* C2H4N8O2Zn (No. 15): r2SCAN+rVV10 vibrational entropy S_vib at T = 50 K 20 J/(mol K), vibrational entropy S_vib at T = 100 K 65 J/(mol K), vibrational entropy S_vib at T = 200 K 148 J/(mol K), vibrational entropy S_vib at T = 298 K 218 J/(mol K), vibrational entropy S_vib at T = 600 K 393 J/(mol K), vibrational entropy S_vib at T = 1000 K 559 J/(mol K)
* Gd7O12 (R-3): r2SCAN vibrational entropy S_vib at T = 50 K 44 J/(mol K), vibrational entropy S_vib at T = 100 K 141 J/(mol K), vibrational entropy S_vib at T = 200 K 331 J/(mol K), vibrational entropy S_vib at T = 298 K 483 J/(mol K), vibrational entropy S_vib at T = 600 K 787 J/(mol K), vibrational entropy S_vib at T = 1000 K 1022 J/(mol K)
* Pd2YO4 (No. 88): r2SCAN vibrational entropy S_vib at T = 50 K 8.4 J/(mol K), vibrational entropy S_vib at T = 100 K 33.6 J/(mol K), vibrational entropy S_vib at T = 200 K 88.9 J/(mol K), vibrational entropy S_vib at T = 298 K 137.2 J/(mol K), vibrational entropy S_vib at T = 600 K 242.9 J/(mol K), vibrational entropy S_vib at T = 1000 K 328.3 J/(mol K)
* ScKS2 (No. 166): r2SCAN vibrational entropy S_vib at T = 50 K 7.2 J/(mol K), vibrational entropy S_vib at T = 100 K 32.4 J/(mol K), vibrational entropy S_vib at T = 200 K 81.2 J/(mol K), vibrational entropy S_vib at T = 298 K 116.4 J/(mol K), vibrational entropy S_vib at T = 600 K 182.8 J/(mol K), vibrational entropy S_vib at T = 1000 K 233.2 J/(mol K)
* Al2Ag2Te3S (No. 5): r2SCAN+rVV10 vibrational entropy S_vib at T = 50 K 62.4 J/(mol K), vibrational entropy S_vib at T = 100 K 136.0 J/(mol K), vibrational entropy S_vib at T = 200 K 242.4 J/(mol K), vibrational entropy S_vib at T = 298 K 313.6 J/(mol K), vibrational entropy S_vib at T = 600 K 447.2 J/(mol K), vibrational entropy S_vib at T = 1000 K 548.0 J/(mol K)
* Ca3GeSe4 (Pmm2): r2SCAN+rVV10 vibrational entropy S_vib at T = 50 K 34.4 J/(mol K), vibrational entropy S_vib at T = 100 K 108.0 J/(mol K), vibrational entropy S_vib at T = 200 K 220.8 J/(mol K), vibrational entropy S_vib at T = 298 K 295.2 J/(mol K), vibrational entropy S_vib at T = 600 K 432.0 J/(mol K), vibrational entropy S_vib at T = 1000 K 532.8 J/(mol K)
* ScAl7N8 (Cm): r2SCAN vibrational entropy S_vib at T = 50 K 3 J/(mol K), vibrational entropy S_vib at T = 100 K 21 J/(mol K), vibrational entropy S_vib at T = 200 K 91 J/(mol K), vibrational entropy S_vib at T = 298 K 173 J/(mol K), vibrational entropy S_vib at T = 600 K 386 J/(mol K), vibrational entropy S_vib at T = 1000 K 573 J/(mol K)
* EuNi2As2 (I4/mmm): r2SCAN vibrational entropy S_vib at T = 50 K 24.0 J/(mol K), vibrational entropy S_vib at T = 100 K 69.5 J/(mol K), vibrational entropy S_vib at T = 200 K 140.0 J/(mol K), vibrational entropy S_vib at T = 298 K 186.0 J/(mol K), vibrational entropy S_vib at T = 600 K 271.0 J/(mol K), vibrational entropy S_vib at T = 1000 K 334.5 J/(mol K)
* Fe4ZrSi2 (No. 58): r2SCAN vibrational entropy S_vib at T = 50 K 8.4 J/(mol K), vibrational entropy S_vib at T = 100 K 41.3 J/(mol K), vibrational entropy S_vib at T = 200 K 116.2 J/(mol K), vibrational entropy S_vib at T = 298 K 174.3 J/(mol K), vibrational entropy S_vib at T = 600 K 288.4 J/(mol K), vibrational entropy S_vib at T = 1000 K 375.2 J/(mol K)
* MoZnMg2N4 (No. 121): r2SCAN vibrational entropy S_vib at T = 50 K 5.6 J/(mol K), vibrational entropy S_vib at T = 100 K 28.0 J/(mol K), vibrational entropy S_vib at T = 200 K 83.2 J/(mol K), vibrational entropy S_vib at T = 298 K 133.6 J/(mol K), vibrational entropy S_vib at T = 600 K 248.8 J/(mol K), vibrational entropy S_vib at T = 1000 K 344.8 J/(mol K)
* VS3 (No. 11): r2SCAN+rVV10 vibrational entropy S_vib at T = 50 K 6.0 J/(mol K), vibrational entropy S_vib at T = 100 K 24.4 J/(mol K), vibrational entropy S_vib at T = 200 K 64.8 J/(mol K), vibrational entropy S_vib at T = 298 K 96.4 J/(mol K), vibrational entropy S_vib at T = 600 K 160.4 J/(mol K), vibrational entropy S_vib at T = 1000 K 210.4 J/(mol K)
* HfAg2F6 (No. 189): r2SCAN vibrational entropy S_vib at T = 50 K 33.3 J/(mol K), vibrational entropy S_vib at T = 100 K 87.3 J/(mol K), vibrational entropy S_vib at T = 200 K 182.7 J/(mol K), vibrational entropy S_vib at T = 298 K 256.5 J/(mol K), vibrational entropy S_vib at T = 600 K 401.4 J/(mol K), vibrational entropy S_vib at T = 1000 K 513.9 J/(mol K)
* Cd2P3Cl (No. 15): r2SCAN vibrational entropy S_vib at T = 50 K 31.2 J/(mol K), vibrational entropy S_vib at T = 100 K 76.8 J/(mol K), vibrational entropy S_vib at T = 200 K 148.2 J/(mol K), vibrational entropy S_vib at T = 298 K 199.2 J/(mol K), vibrational entropy S_vib at T = 600 K 297.6 J/(mol K), vibrational entropy S_vib at T = 1000 K 372.6 J/(mol K)
* Ga12FeY4 (No. 229): r2SCAN vibrational entropy S_vib at T = 50 K 61 J/(mol K), vibrational entropy S_vib at T = 100 K 216 J/(mol K), vibrational entropy S_vib at T = 200 K 457 J/(mol K), vibrational entropy S_vib at T = 298 K 615 J/(mol K), vibrational entropy S_vib at T = 600 K 906 J/(mol K), vibrational entropy S_vib at T = 1000 K 1120 J/(mol K)
* sodium plumbite (Na2PbO2) (No. 60): r2SCAN vibrational entropy S_vib at T = 50 K 18.5 J/(mol K), vibrational entropy S_vib at T = 100 K 49.5 J/(mol K), vibrational entropy S_vib at T = 200 K 104.0 J/(mol K), vibrational entropy S_vib at T = 298 K 145.0 J/(mol K), vibrational entropy S_vib at T = 600 K 226.0 J/(mol K), vibrational entropy S_vib at T = 1000 K 288.5 J/(mol K)
* NiCa2N2 (No. 139): r2SCAN vibrational entropy S_vib at T = 50 K 4.5 J/(mol K), vibrational entropy S_vib at T = 100 K 25.0 J/(mol K), vibrational entropy S_vib at T = 200 K 72.0 J/(mol K), vibrational entropy S_vib at T = 298 K 110.0 J/(mol K), vibrational entropy S_vib at T = 600 K 187.5 J/(mol K), vibrational entropy S_vib at T = 1000 K 249.0 J/(mol K)
* GeAsP (No. 4): r2SCAN+rVV10 vibrational entropy S_vib at T = 50 K 9.9 J/(mol K), vibrational entropy S_vib at T = 100 K 28.8 J/(mol K), vibrational entropy S_vib at T = 200 K 63.3 J/(mol K), vibrational entropy S_vib at T = 298 K 88.8 J/(mol K), vibrational entropy S_vib at T = 600 K 138.3 J/(mol K), vibrational entropy S_vib at T = 1000 K 175.8 J/(mol K)
* Cu2TiSe3 (C2/m): r2SCAN vibrational entropy S_vib at T = 50 K 22.8 J/(mol K), vibrational entropy S_vib at T = 100 K 72.0 J/(mol K), vibrational entropy S_vib at T = 200 K 153.0 J/(mol K), vibrational entropy S_vib at T = 298 K 207.6 J/(mol K), vibrational entropy S_vib at T = 600 K 309.0 J/(mol K), vibrational entropy S_vib at T = 1000 K 385.2 J/(mol K)
* Ba2AgBi (Fm-3m): r2SCAN+rVV10 vibrational entropy S_vib at T = 50 K 60.4 J/(mol K), vibrational entropy S_vib at T = 100 K 119.6 J/(mol K), vibrational entropy S_vib at T = 200 K 186.0 J/(mol K), vibrational entropy S_vib at T = 298 K 225.2 J/(mol K), vibrational entropy S_vib at T = 600 K 294.8 J/(mol K), vibrational entropy S_vib at T = 1000 K 345.6 J/(mol K)
* Mg3(BO3)2 (Pnnm): r2SCAN vibrational entropy S_vib at T = 50 K 2 J/(mol K), vibrational entropy S_vib at T = 100 K 18 J/(mol K), vibrational entropy S_vib at T = 200 K 76 J/(mol K), vibrational entropy S_vib at T = 298 K 135 J/(mol K), vibrational entropy S_vib at T = 600 K 278 J/(mol K), vibrational entropy S_vib at T = 1000 K 405 J/(mol K)
* Sb2S3 (P-1): r2SCAN+rVV10 vibrational entropy S_vib at T = 50 K 33.0 J/(mol K), vibrational entropy S_vib at T = 100 K 74.5 J/(mol K), vibrational entropy S_vib at T = 200 K 138.0 J/(mol K), vibrational entropy S_vib at T = 298 K 182.0 J/(mol K), vibrational entropy S_vib at T = 600 K 265.5 J/(mol K), vibrational entropy S_vib at T = 1000 K 328.5 J/(mol K) [lab value: Sb2S3 (orthorhombic, Pnma): standard entropy = 182 J/(mol K)]
* ScMoO4F (C2/m): r2SCAN vibrational entropy S_vib at T = 50 K 16.1 J/(mol K), vibrational entropy S_vib at T = 100 K 46.9 J/(mol K), vibrational entropy S_vib at T = 200 K 107.1 J/(mol K), vibrational entropy S_vib at T = 298 K 155.4 J/(mol K), vibrational entropy S_vib at T = 600 K 258.3 J/(mol K), vibrational entropy S_vib at T = 1000 K 342.3 J/(mol K)
* aluminum monoxycarbide (Al2CO) (No. 115): r2SCAN vibrational entropy S_vib at T = 50 K 0.8 J/(mol K), vibrational entropy S_vib at T = 100 K 6.4 J/(mol K), vibrational entropy S_vib at T = 200 K 27.2 J/(mol K), vibrational entropy S_vib at T = 298 K 49.6 J/(mol K), vibrational entropy S_vib at T = 600 K 104.4 J/(mol K), vibrational entropy S_vib at T = 1000 K 151.6 J/(mol K)
* Ba2CoNbO6 (I4/mmm): r2SCAN+U vibrational entropy S_vib at T = 50 K 16 J/(mol K), vibrational entropy S_vib at T = 100 K 61 J/(mol K), vibrational entropy S_vib at T = 200 K 154 J/(mol K), vibrational entropy S_vib at T = 298 K 230 J/(mol K), vibrational entropy S_vib at T = 600 K 386 J/(mol K), vibrational entropy S_vib at T = 1000 K 509 J/(mol K)
* Al3Ir (No. 194): r2SCAN vibrational entropy S_vib at T = 50 K 8.0 J/(mol K), vibrational entropy S_vib at T = 100 K 28.8 J/(mol K), vibrational entropy S_vib at T = 200 K 70.8 J/(mol K), vibrational entropy S_vib at T = 298 K 103.6 J/(mol K), vibrational entropy S_vib at T = 600 K 168.4 J/(mol K), vibrational entropy S_vib at T = 1000 K 218.0 J/(mol K)
* rubidium nickel tribromide (RbNiBr3) (No. 194): r2SCAN+U+rVV10 vibrational entropy S_vib at T = 50 K 45.5 J/(mol K), vibrational entropy S_vib at T = 100 K 104.0 J/(mol K), vibrational entropy S_vib at T = 200 K 181.0 J/(mol K), vibrational entropy S_vib at T = 298 K 228.5 J/(mol K), vibrational entropy S_vib at T = 600 K 314.5 J/(mol K), vibrational entropy S_vib at T = 1000 K 378.0 J/(mol K)
* GaZn2SbO6 (No. 146): r2SCAN vibrational entropy S_vib at T = 50 K 10 J/(mol K), vibrational entropy S_vib at T = 100 K 43 J/(mol K), vibrational entropy S_vib at T = 200 K 121 J/(mol K), vibrational entropy S_vib at T = 298 K 189 J/(mol K), vibrational entropy S_vib at T = 600 K 339 J/(mol K), vibrational entropy S_vib at T = 1000 K 460 J/(mol K)
* SrNi2(PO4)2 (P-1): r2SCAN+U vibrational entropy S_vib at T = 50 K 14 J/(mol K), vibrational entropy S_vib at T = 100 K 56 J/(mol K), vibrational entropy S_vib at T = 200 K 148 J/(mol K), vibrational entropy S_vib at T = 298 K 226 J/(mol K), vibrational entropy S_vib at T = 600 K 406 J/(mol K), vibrational entropy S_vib at T = 1000 K 558 J/(mol K)
* silica (SiO2) (No. 21): r2SCAN vibrational entropy S_vib at T = 50 K 4.5 J/(mol K), vibrational entropy S_vib at T = 100 K 12.3 J/(mol K), vibrational entropy S_vib at T = 200 K 29.1 J/(mol K), vibrational entropy S_vib at T = 298 K 44.4 J/(mol K), vibrational entropy S_vib at T = 600 K 82.2 J/(mol K), vibrational entropy S_vib at T = 1000 K 115.8 J/(mol K) [lab value: SiO2 (alpha quartz, P3121): standard entropy = 41.84 J/(mol K)]
* Cu2GeO3 (Cc): r2SCAN vibrational entropy S_vib at T = 50 K 21.6 J/(mol K), vibrational entropy S_vib at T = 100 K 57.0 J/(mol K), vibrational entropy S_vib at T = 200 K 114.6 J/(mol K), vibrational entropy S_vib at T = 298 K 158.4 J/(mol K), vibrational entropy S_vib at T = 600 K 249.6 J/(mol K), vibrational entropy S_vib at T = 1000 K 322.8 J/(mol K)
* InDy3N (No. 221): r2SCAN vibrational entropy S_vib at T = 50 K 25.0 J/(mol K), vibrational entropy S_vib at T = 100 K 72.5 J/(mol K), vibrational entropy S_vib at T = 200 K 139.0 J/(mol K), vibrational entropy S_vib at T = 298 K 184.0 J/(mol K), vibrational entropy S_vib at T = 600 K 267.5 J/(mol K), vibrational entropy S_vib at T = 1000 K 330.5 J/(mol K)
* MoSnO4 (No. 109): r2SCAN vibrational entropy S_vib at T = 50 K 4.2 J/(mol K), vibrational entropy S_vib at T = 100 K 20.4 J/(mol K), vibrational entropy S_vib at T = 200 K 63.6 J/(mol K), vibrational entropy S_vib at T = 298 K 103.8 J/(mol K), vibrational entropy S_vib at T = 600 K 193.2 J/(mol K), vibrational entropy S_vib at T = 1000 K 265.8 J/(mol K)